Simulation summary

SevenNet-l3i5 (machine-learned potential) run on Co [Fm-3m] finished: unit cell volume = 43.75 Å³, number of atoms in the cell = 4
HSE06 hybrid DFT run on BaMgPt2Si [#119] finished: unit cell volume (Z = 2) = 211.0 Å³
r2SCAN meta-GGA run on KScZr2O6 [#38] finished: unit cell volume = 282.0 Å³, number of formula units Z = 2, volume per atom = 14.10 Å³
DFT (PBEsol) run on Hf4ZnP [#97] finished: unit cell volume (Z = 2) = 215.9 Å³
PBE+D3(BJ) run on WReSSe3 [#156] finished: unit cell volume = 114.7 Å³, number of formula units Z = 1, volume per atom = 19.12 Å³
DFT (PBEsol) run on β-Sn3N4 finished: unit cell volume (Z = 2) = 232.1 Å³, volume per atom = 16.58 Å³
EAM (force field) run on FePtPd6 [#63] finished: unit cell volume (Z = 4) = 457.3 Å³
DFT (PBE) run on alpha-RuP4 finished: unit cell volume (10 atoms) = 156.5 Å³
AM05 run on KAuH2 [#71] finished: unit cell volume (Z = 4) = 306.0 Å³, volume per atom = 19.13 Å³
PET-OMAD-S (machine-learned potential) run on HfIrCuIn [#216] finished: unit cell volume = 262.5 Å³, number of formula units Z = 4
r2SCAN meta-GGA run on CsK2NaGe2Si2 [#62] finished: unit cell volume = 1055 Å³, number of formula units Z = 4
DFT (PBEsol) run on La2NiPtZn [#8] finished: unit cell volume (10 atoms) = 208.9 Å³